Within r²SCAN, MgZn3O4 (No. 221) is found to have a bulk modulus of 186 GPa.

Within r²SCAN, CuZr15O32 (No. 1) is found to have a bulk modulus of 214 GPa.

Within GGA-PBEsol, In3BP4 (No. 115) is found to have a bulk modulus of 79 GPa.

Within r²SCAN, Rb6Si2O7 (No. 14) is found to have a bulk modulus of 42 GPa.

Within r2SCAN+rVV10, Cs2MgCdBr6 (No. 225) is found to have a bulk modulus of 31 GPa.

Ni6IrZn (No. 123) was studied in r²SCAN, where its bulk modulus equals 213 GPa.

Within GGA-PBEsol, BaCuBi (No. 194) is found to have a bulk modulus of 44 GPa.

Within r²SCAN, Mn3Al2Si4 (No. 5) is found to have a bulk modulus of 142 GPa.

Within r2SCAN+rVV10, ZrP2S8 (P-4n2) is found to have a bulk modulus of 18 GPa.

Within r2SCAN+U, Ba3MnRu2O9 (P-3m1) is found to have a bulk modulus of 144 GPa.

Within r²SCAN, Zr4AlC2Sb (P-6m2) is found to have a bulk modulus of 134 GPa.

Within r2SCAN+rVV10, Cu2HgSiTeS3 (No. 8) is found to have a bulk modulus of 73 GPa.

BaSr2CaSb2O (No. 107) was studied in r2SCAN+rVV10, where its bulk modulus equals 39 GPa.

NiCu3 (No. 123) was studied in r²SCAN, where its bulk modulus equals 180 GPa.

Ti10GaSb5 (I422) was studied in r²SCAN, where its bulk modulus equals 125 GPa.

PdCuAl2 (P4/mmm) was studied in MACE-MPA-0 (machine-learned potential), where its bulk modulus equals 140 GPa.

Within r²SCAN, CaTaN2 (No. 166) is found to have a bulk modulus of 214 GPa.

Mg3Mn3O4(BO3)2 (No. 1) was studied in r2SCAN+U, where its bulk modulus equals 160 GPa.

Within r²SCAN, Gd3Sn7 (No. 65) is found to have a bulk modulus of 62 GPa.

Within r²SCAN, LiAg3In4Te8 (No. 81) is found to have a bulk modulus of 37 GPa.

HfTiNbPb (No. 99) was studied in r²SCAN, where its bulk modulus equals 120 GPa.

CaAlSi2 (P-3m1) was studied in r²SCAN, where its bulk modulus equals 64 GPa.

Within r²SCAN, Ba2Au6GeSi (No. 12) is found to have a bulk modulus of 70 GPa.

Within r²SCAN, Ti3Mo (R-3m) is found to have a bulk modulus of 138 GPa.

Sc4Sb2BiP (No. 164) was studied in r²SCAN, where its bulk modulus equals 76 GPa.

TaOCl3 (No. 136) was studied in r2SCAN+rVV10, where its bulk modulus equals 27 GPa.

Within r2SCAN+rVV10, Ni4GaGe (No. 26) is found to have a bulk modulus of 198 GPa.

Within r²SCAN, Ti3FeCo2 (No. 123) is found to have a bulk modulus of 149 GPa.

Within SevenNet-l3i5 (machine-learned potential), Rh2CoAl (No. 225) is found to have a bulk modulus of 210 GPa.

KBa7Hf8N16 (No. 99) was studied in r²SCAN, where its bulk modulus equals 107 GPa.

Within r²SCAN, BaAu2In2 (No. 139) is found to have a bulk modulus of 61 GPa.

GeSi3C3Sn (No. 38) was studied in GGA-PBEsol, where its bulk modulus equals 142 GPa.